Computed values

| crystal | symmetry | system | method | remark | result |
|---|---|---|---|---|---|
| Ag2Zn2Fe(PO4)3 | Cc | temperature: 300 | Boltzmann equation in r²SCAN+U | without scattering by spins | κ_l,avg at T = 300 K from r²SCAN+U 1.10 W/(m K); lattice thermal conductivity along the least conductive direction at 300 K (BTE, r2SCAN+U) 0.90 W/(m K); ratio of κ_ph along the most conductive direction to that along the least conductive (300 K, Boltzmann equation, r²SCAN+U) 1.35 |
| ecandrewsite (zinc metatitanate) | - | temperature: 300 | Boltzmann equation in r²SCAN+U | - | κ_l,avg at T = 300 K from r²SCAN+U 6.40 W/(m K); lattice thermal conductivity along the least conductive direction at 300 K (BTE, r2SCAN+U) 5.56 W/(m K); ratio of κ_ph along the most conductive direction to that along the least conductive (300 K, Boltzmann equation, r²SCAN+U) 1.21; average frequency-normalised phonon broadening at 300 K from r2SCAN+U Boltzmann transport calculations 3.11 %; relative contribution of phonon coherences to the lattice thermal conductivity at 300 K (BTE, r2SCAN+U) 8.56 % |